Calculated properties

Formula, Symmetry, System, Theory, Remark, Result
Ta₂WMn, Fm3̄m, "Cr_W, dopant: Cr, 12.5%", GAM, -, density of states within about 0.4 eV of the Fermi energy 0.705 states/eV per atom
Mg₃Y₂CuAu, C2, Amm2-ordered, AM05, -, density of states within about 0.4 eV of the Fermi energy 0.639 states/eV per atom
ZnV2O4, I41/amd, "Gd substituting for V, 1 in 8", r2SCAN, not the ground state, density of states within about 0.4 eV of the Fermi energy 0.252 states/eV per atom; spin polarization near the Fermi level 99.81 %; total spin magnetic moment of the cell 21 μ_B; maximum local spin moment 6.900 μ_B
SrYCr₂O₈, I4̄m2, -, PBEsol, -, density of states within about 0.4 eV of the Fermi energy 0.466 states/eV per atom; spin polarization near the Fermi level 57.18 %; maximum local spin moment 0.347 μ_B
PtCu15, P-6m2, -, HSE06, -, density of states within about 0.4 eV of the Fermi energy 0.266 states/eV per atom
MnCoN₂, P4̄m2, "m/n superlattice, m = 1, n = 1", optB86b-vdW, -, density of states within about 0.4 eV of the Fermi energy 0.805 states/eV per atom
Ti₂Co₂Cu₂GaAl, P4̄m2, -, r2SCAN, -, density of states within about 0.4 eV of the Fermi energy 0.734 states/eV per atom
C₁₂H₈N₂Te₄, P1̄, -, r2SCAN+D3(BJ), -, density of states within about 0.4 eV of the Fermi energy 0.086 states/eV per atom; Hill shear modulus 9.19 GPa; Hill Young's modulus EH 23.81 GPa; Poisson's ratio (Hill) 0.296
Ca3GaO, Pm-3m, "Ge substituting for Ga, 1 in 8", PBEsol, doubtful, density of states within about 0.4 eV of the Fermi energy 0.530 states/eV per atom
MgMoSe₄, C2/c, -, SCAN+rVV10, -, density of states within about 0.4 eV of the Fermi energy 0.339 states/eV per atom
L12 TiIr₃, Pm3̄m, "Cd_Ir, 1/24 substitution", r2SCAN, -, density of states within about 0.4 eV of the Fermi energy 0.657 states/eV per atom
Ni₂Pd₂Au, Pmmn, "m/n superlattice, m = 2, n = 2", r2SCAN, -, density of states within about 0.4 eV of the Fermi energy 1.005 states/eV per atom; spin polarization near the Fermi level -71.64 %; maximum local spin moment 0.930 μ_B
Sr₂PdPtAg₂Ge₄, C222, -, AM05, -, density of states within about 0.4 eV of the Fermi energy 0.461 states/eV per atom
orthorhombic nickel germanide, -, -, HISS, -, density of states within about 0.4 eV of the Fermi energy 0.196 states/eV per atom
Nb₂VCN₂, P3m1, -, HSEsol, -, density of states within about 0.4 eV of the Fermi energy 0.310 states/eV per atom
Ti3RuNiCu, P4mm, -, HSE12, -, density of states within about 0.4 eV of the Fermi energy 0.445 states/eV per atom
diniobium carbide, P3̄m1, -, PBEsol, -, density of states within about 0.4 eV of the Fermi energy 0.521 states/eV per atom
inverse spinel nickel ferrite, Imma, "Au_Ni, 1/4 substitution", PBEsol, doubtful, density of states within about 0.4 eV of the Fermi energy 0.647 states/eV per atom; spin polarization near the Fermi level -71.49 %; maximum local spin moment 3.303 μ_B
Li₁₄MnCuO₉, P3, (0001)-plane biaxial strain: +1%, r2SCAN+rVV10, "doubtful: the run may have ended in a false, metastable or unconverged electronic or spin state", density of states within about 0.4 eV of the Fermi energy 0.292 states/eV per atom; spin polarization near the Fermi level -8.38 %; maximum local spin moment 3.590 μ_B
Ir₄Co₃Ru₂, Imm2, -, r2SCAN, -, density of states within about 0.4 eV of the Fermi energy 1.119 states/eV per atom
V₆GaNi, Pm3̄, "m/n superlattice, m = 1, n = 1", r2SCAN, -, density of states within about 0.4 eV of the Fermi energy 1.114 states/eV per atom; spin polarization near the Fermi level 16.88 %; maximum local spin moment 0.377 μ_B
RhB, I4/mmm, -, MS-B86bl, -, density of states within about 0.4 eV of the Fermi energy 0.376 states/eV per atom
PdSn₃, Cmce, (001)-plane biaxial strain: -1%, PBEsol, -, density of states within about 0.4 eV of the Fermi energy 0.363 states/eV per atom; elastic strain energy 2.100 meV per atom; mean in-plane normal stress in the tension-positive convention -1.355 GPa
SrIr₂In₂, P4/nmm, "V_Ir× (4-fold site), 30-atom supercell", HSE12s, -, density of states within about 0.4 eV of the Fermi energy 0.371 states/eV per atom